monoclinic Sn4TeSe2S in P2/m / DFT-HSE06 / calculated energy gap 0.0 eV
TaNi3/CdTe (110) interface / DFT-r2SCAN / interface energy 1.42 J m⁻²
orthorhombic CuAgS in Pnma, Ag-on-Cu antisite (AgCu), in the growth that favours it most / r2SCAN with HSE06 band edges / midgap formation energy 0.23 eV
monoclinic VCe2K2S6 in C2/m / r2SCAN+rVV10 / valence-band hole effective mass at an angle of 20° to a 16 mₑ / m_h* (∥ b) 31 mₑ / m_h* (20° from c*) 32 mₑ
tetragonal Pt2CoFe in I4/mmm / DFT-r2SCAN / N(E_F) 0.43 per eV per atom
cubic IrThK2O6 in Fm-3m / DFT-r2SCAN / avg. Bader charge (K) 0.85 e / avg. Bader charge (Th) 2.73 e / avg. Bader charge (Ir) 2.36 e / avg. Bader charge (O) -1.13 e
tetragonal Na2GeMoN4 in I-4 / DFT-r2SCAN / static k value 12
trigonal Ga5ScB2N8 in P3m1, on the lattice of ScAl5B2N8 / TM / calculated minimum direct band gap 2.424 eV
α-quartz SiO2 in P3_221, vacancy–C defect pair (VO–CSi) / DFT-r2SCAN / pair binding energy ((C_Si-v_O)′ from C_Si× + v_O′, energy released on pairing) 1.92 eV
triclinic Ru2Sr3O9 in P-1 / DFT-r2SCAN / incompressibility 49 GPa
tetragonal Mn5Ge3O12 in I4_1/a / r2SCAN+U / atomic volume 11 Å3/atom
trigonal CdAg3KC6N6 in P312, +1.5% biaxial strain in the (0001) plane / DFT-PBEsol / atomic volume 20 Å3/atom
monoclinic RbCl2F in Cm / HISS / calculated energy gap 5.2 eV
Hf4Mn3Rh in P2/m / DFT-r2SCAN / C44 68.5 GPa / C55 36.8 GPa / C66 69.2 GPa / C15 21.0 GPa / C25 -12.2 GPa / C35 16.8 GPa
trigonal NiSrSeO6 in P312 / MACE-MPA-0+D3(BJ) (machine-learned potential) / single-crystal elastic constant C44 36.51 GPa / VRH Poisson's ratio 0.314 / longitudinal sound speed in the polycrystalline material 6.068 km s⁻¹ / v_t (polycrystal) 3.162 km s⁻¹ / Debye temperature derived from elastic moduli 454.1 K
1L-SnS2/1L-In2Se3-tet / r2SCAN+rVV10 / interlayer binding energy 11.88 meV/Å^2 / van der Waals gap 3.506 Å / interface dipole barrier 0.031 eV
monoclinic HgGeSe in P2_1/m / r2SCAN+rVV10 / E_F-referenced center of mass of the occupied Se 4p partial DOS -3.65 eV
orthorhombic FeSeS in Pmn2_1, at 300 K / DFT-r2SCAN / phonon frequency below which 50% of the heat is carried for a grain size of 100 nm 137 1/cm / phonon frequency below which 90% of the heat is carried for a grain size of 100 nm 259 1/cm
tetragonal SnRh2Hf2 in P4/mbm / DFT-r2SCAN / Im ε_inter at ħω = 0.5 eV 51 / Im ε_inter at ħω = 0.75 eV 51 / Im ε_inter at ħω = 1 eV 45 / Im ε_inter at ħω = 1.25 eV 45 / Im ε_inter at ħω = 1.5 eV 27 / Im ε_inter at ħω = 2 eV 16
cubic Cr2AlSe4 in Fd-3m / DFT-HSE06 / calculated energy gap 0.0 eV
(0 2 1) orthorhombic Sc9Te2 surface in Cmc2_1, Sc-terminated, with Sc and 3 Sc beneath / DFT-r2SCAN / workfunction 3.2 eV
Al6P2AsSb3 in P3m1 / r2SCAN+D3(BJ) (remark: doubtful: it includes the strain energy of another functional's geometry) / formation energy from the elements -0.4 eV per atom
amorphous Ti70Nb30 oxide / r2SCAN with HSE06's shift (remark: a learned potential made the glass) / calculated band gap energy by the Tauc method 4.133 eV / RI at 633 nm 2.312
(11-20) hexagonal Sn6SiO8 surface in P6_3mc, terminated by 2 Sn, with O beneath, from the bulk band edges / DFT-r2SCAN / E_vac − E_CBM 3.4 eV